r²SCAN+U shifted to the HSE06 gap run on rhombohedral Bi2FeAlO6 (R3) finished: refractive index at long wavelengths = 2.34, electronic permittivity = 5.50, refractive index at 589 nm = 2.44, birefringence at long wavelengths = 0.066, birefringence at 589 nm = 0.085, Abbe number = 18
r²SCAN shifted to the HSE06 gap run on orthorhombic Li2SiSeS2 (Cmc2_1) finished: refractive index at long wavelengths = 2.11, electronic permittivity = 4.45, refractive index at 589 nm = 2.18, birefringence at long wavelengths = 0.069, birefringence at 589 nm = 0.086, Abbe number = 21
r²SCAN shifted to the HSE06 gap run on monoclinic Yb2Te4O11 (C2/c) finished: refractive index at long wavelengths = 1.96, electronic permittivity = 3.85, refractive index at 589 nm = 2.00, birefringence at long wavelengths = 0.171, birefringence at 589 nm = 0.178, Abbe number = 37
r²SCAN shifted to the HSE06 gap + SOC run on rhombohedral K4Y3BiO8 (R-3m) finished: refractive index at long wavelengths = 1.95, electronic permittivity = 3.79, refractive index at 589 nm = 2.01, birefringence at long wavelengths = 0.107, birefringence at 589 nm = 0.115, Abbe number = 21
r²SCAN shifted to the HSE06 gap run on monoclinic Rb2PmTbO4 (P2/m) finished: refractive index at long wavelengths = 1.84, electronic permittivity = 3.40, refractive index at 589 nm = 1.88, birefringence at long wavelengths = 0.074, birefringence at 589 nm = 0.080, Abbe number = 38
r²SCAN shifted to the HSE06 gap run on orthorhombic CeYS3 (Pnma) finished: refractive index at long wavelengths = 2.56, electronic permittivity = 6.55, refractive index at 589 nm = 2.57, birefringence at long wavelengths = 0.138, birefringence at 589 nm = 0.132, onset of direct absorption at 1 per μm = 1.59 eV
r²SCAN shifted to the HSE06 gap run on trigonal MgSnTeO6 (P-31c) finished: refractive index at long wavelengths = 1.85, electronic permittivity = 3.43, refractive index at 589 nm = 1.88, birefringence at long wavelengths = 0.075, birefringence at 589 nm = 0.075, Abbe number = 43
r²SCAN shifted to the HSE06 gap run on Li4BiRhO6 (C2) finished: refractive index at long wavelengths = 2.33, electronic permittivity = 5.44, refractive index at 589 nm = 2.63, birefringence at long wavelengths = 0.376, birefringence at 589 nm = 0.681, onset of direct absorption at 1 per μm = 2.51 eV
r²SCAN shifted to the HSE06 gap run on monoclinic SrNb2O6 (C2/m) finished: refractive index at long wavelengths = 1.98, electronic permittivity = 3.90, refractive index at 589 nm = 2.02, birefringence at long wavelengths = 0.131, birefringence at 589 nm = 0.138, Abbe number = 33
r²SCAN+U shifted to the HSE06 gap run on monoclinic RbK2CeCl6 (P2_1/c) finished: refractive index at long wavelengths = 1.53, electronic permittivity = 2.33, refractive index at 589 nm = 1.54, birefringence at long wavelengths = 0.007, birefringence at 589 nm = 0.007, Abbe number = 63
r²SCAN+rVV10 shifted to the HSE06 gap run on rhombohedral La7FeBr12 (R-3) finished: refractive index at long wavelengths = 2.79, electronic permittivity = 7.78, refractive index at 589 nm = 2.88, birefringence at long wavelengths = 0.852, birefringence at 589 nm = 0.361, onset of direct absorption at 1 per μm = 0.66 eV
r²SCAN+rVV10 shifted to the HSE06 gap run on hexagonal Ba3Ca3As2P4 (P-62m) finished: refractive index at long wavelengths = 2.74, electronic permittivity = 7.49, refractive index at 589 nm = 3.34, birefringence at long wavelengths = 0.564, birefringence at 589 nm = 1.096, onset of direct absorption at 1 per μm = 1.75 eV